We ran r2SCAN on Nd2GaTe (space group Cmcm) and found that its unit cell volume is 470.6 Å³, its number of formula units Z is 4 and its volume per atom is 29.41 Å³.